Within r2SCAN, Ca$_2$InPd$_4$Sn (space group P$\bar{3}$m1) (remark: metallic, and in good metals electrons carry most of the heat) is found to have a bulk over shear modulus of 2.13, a longitudinal sound speed of 3.89 km/s, a transverse sound speed of 2.09 km/s, a mean sound speed of 2.33 km/s, a Debye temperature of 253 K and a minimum lattice thermal conductivity of 0.60 W/(m K). Within r2SCAN, C$_4$CuTi$_8$ (space group C2/m) is found to have an interband ε2 (0.5 eV) of 70, an interband ε2 (0.75 eV) of 45, an interband ε2 (1 eV) of 35, an interband ε2 (1.25 eV) of 28, an interband ε2 (1.5 eV) of 22 and an interband ε2 (2 eV) of 13. Within PBEsol, Ti2BaCaO6 (space group #38) (remark: doubtful: two programs disagree under PBEsol) is found to have a mean linear thermal expansion coefficient at 300 K of 6.545 10⁻⁶/K and a mean Grüneisen parameter at 300 K of 0.532. Within r2SCAN, N$_4$Sc$_2$YZr (space group R3m) is found to have a colour CIELAB (L*) of 43, a colour CIELAB (a*) of -11, a colour CIELAB (b*) of -22 and a colour CIELAB (C*) of 24. Within r2SCAN, Ca(PF6)F (space group P-1) is found to have a gap slope with pressure of 72.8 meV/GPa, a computed gap slope with log volume of -3.01 eV, a computed least direct gap slope with log volume of -3.03 eV and a hydrostatic bulk modulus of 41.4 GPa. Al$_3$AuLa$_4$ (space group P4/mmm) was studied in r2SCAN, where its formation energy equals -0.5 eV/atom. Within r2SCAN+rVV10, AuSbTe$_3$ (space group R$\bar{3}$m) is found to have a formation energy of -0.1 eV/atom. MgSe$_4$Zn$_3$ (space group P$\bar{4}$3m) was studied in HSE06, where its computed least direct gap equals 2.64 eV. Within r2SCAN, AgNi$_2$Sc (space group P4/mmm) is found to have a mean Bader charge (Sc) of 1.55 e, a mean Bader charge (Ni) of -0.50 e and a mean Bader charge (Ag) of -0.56 e. Within r2SCAN, BaAs (space group P-62m) is found to have a shear modulus of 18 GPa and a Young's modulus of 46 GPa. pyrochlore Lu$_2$O$_7$Ti$_2$ was studied in r2SCAN (remark: has imaginary modes), where its electronic permittivity equals 5.48, its ionic permittivity equals 279, its refractive index equals 2.34, its birefringence equals 0.000, its reflectance below the gap equals 0.161 and its electronic polarisability equals 17.9 Å³ per formula unit. A fluorine-for-oxygen substitution (F$_{\mathrm{O}}$) in AlLu$_3$O$_6$ (space group Cmc2$_1$) (8b (0.16 0.02 0.27), allowed μ$_i$ giving the lowest defect E$_{form}$) was studied in r2SCAN with HSE06 band edges (remark: further charges may be stable), where its formation energy with Fermi level in mid gap equals -0.84 eV. Within r2SCAN, BaRh$_2$Si (space group Pmmn) is found to have a resistivity times mean free path along worst axis of 57.8 ×10⁻¹⁶ Ω m². Within r2SCAN+U, CsF$_3$V (space group P6$_3$/mmc) is found to have a density of 4.35 g/cm³ and an energy above competing phases of 33 meV/atom. SiTe (space group Cm) was studied in r2SCAN+rVV10, where its nearest neighbours (Si–Si) equals 2.36 Å and its nearest neighbours (Si–Te) equals 2.53 Å. Within r2SCAN+rVV10, AsCa$_8$I$_4$P$_3$ (space group R$\bar{3}$m) is found to have an energy above hull of 1 meV/atom, a cohesive energy of 3.97 eV/atom, a density of 3.50 g/cm³ and a formation energy with spin-orbit coupling of -1.640 eV/atom. Cd2FeNpO6 (space group P-1) was studied in r2SCAN+U, where its electron mass (at 18° from a) equals 3.7 m_e, its electron mass (at 19° from [110]) equals 4.2 m_e and its electron mass (at 15° from the normal to the ab plane) equals 4.4 m_e. SrZn2O3 (space group Immm) was studied in r2SCAN (remark: without LO-TO splitting), where its highest zone-center phonon frequency equals 586 cm-1. Within r2SCAN, Cl$_4$CsK$_2$Rb (space group P2/m) is found to have a formation energy of -2.2 eV/atom. Within r2SCAN, AgGa$_3$La (space group I4mm) is found to have a mean Bader charge (La) of 1.50 e, a mean Bader charge (Ag) of -0.81 e and a mean Bader charge (Ga) of -0.23 e. Within r2SCAN + SOC, holes in Sc2GeS4 (space group Pnma) is found to have a Seebeck coefficient at 300 K (doping 1e+18 per cm³) of 435 μV/K, a Seebeck coefficient at 300 K (doping 1e+19 per cm³) of 244 μV/K and a Seebeck coefficient at 300 K (doping 1e+20 per cm³) of 96 μV/K. Within r2SCAN, a B$_4$TaY(010) slab (space group Pbam) is found to have a work function of 4.3 eV. Mn2Zr3Se8 (space group C2/m) was studied in r2SCAN+rVV10, where its bulk modulus equals 44 GPa. Within r2SCAN, As$_3$Be$_3$ClLi$_4$O$_{12}$ (space group P$\bar{4}$3n) is found to have a highest phonon frequency of 948 cm-1, a highest longitudinal phonon frequency at gamma of 948 cm-1, a mean phonon frequency of 467 cm-1, a Debye temperature of the mean phonon frequency of 896 K, a widest phonon gap of 121 cm-1 and a zero point energy of 86.9 meV/atom.